crystal & symmetry & case & theory & remark & result \\
\hline
10H-SZn & - & interstitial S (S$_{\mathrm{i}}$) & r2SCAN with HSE06 band edges & - & number of unpaired electrons per defect of charge +1 1; number of unpaired electrons per defect of charge 0 0.00; number of unpaired electrons per defect of charge -2 0.00 \\
SrY2Si3O10 & P-1 & interstitial O & r2SCAN with HSE06 band edges & further charges may be stable & number of unpaired electrons per defect of charge +1 1; number of unpaired electrons per defect of charge 0 0.00; number of unpaired electrons per defect of charge -1 1; number of unpaired electrons per defect of charge -2 0.00 \\
hexagonal O$_2$SSc$_2$ & P6$_3$/mmc, No. 194 & Sc vacancy defect (v$_{\mathrm{Sc}}$) & r2SCAN with HSE06 band edges & - & number of unpaired electrons per defect of charge +1 0.00; number of unpaired electrons per defect of charge -2 1; number of unpaired electrons per defect of charge -3 0.00 \\
sillimanite (Al$_2$O$_5$Si) & - & P dopant on a Si site (P$_{\mathrm{Si}}$) & r2SCAN with HSE06 band edges & - & number of unpaired electrons per defect of charge +1 0.00; number of unpaired electrons per defect of charge 0 1; number of unpaired electrons per defect of charge -1 0.00 \\
A-type Dy$_2$O$_3$ & - & N dopant on an O site (N$_{\mathrm{O}}$), on the 1a site, fractional coordinates 0, 0, 0 & r2SCAN with HSE06 band edges & - & number of unpaired electrons per defect of charge +2 1; number of unpaired electrons per defect of charge +1 0.00; number of unpaired electrons per defect of charge 0 1; number of unpaired electrons per defect of charge -1 0.00 \\
ScGa7N8 & Cm & Ga on N's site, site 2a at 0.69 0 0.0 & r2SCAN with HSE06 band edges & further charges may be stable & number of unpaired electrons per defect of charge +4 0.00; number of unpaired electrons per defect of charge +1 1; number of unpaired electrons per defect of charge 0 2; number of unpaired electrons per defect of charge -1 1; number of unpaired electrons per defect of charge -2 0.00 \\
Al4CO4 & Cmc21 & C on Al's site, site 8b at 0.23 0.34 0.79 & r2SCAN with HSE06 band edges & - & number of unpaired electrons per defect of charge +1 0.00; number of unpaired electrons per defect of charge 0 1; number of unpaired electrons per defect of charge -1 0.00; number of unpaired electrons per defect of charge -2 1 \\
R-Nb$_2$O$_5$ & - & N dopant on an O site (N$_{\mathrm{O}}$), 4i site at (0.15, 0, 0.51) & r2SCAN with HSE06 band edges & - & number of unpaired electrons per defect of charge +3 0.00; number of unpaired electrons per defect of charge +2 1; number of unpaired electrons per defect of charge -1 0.00 \\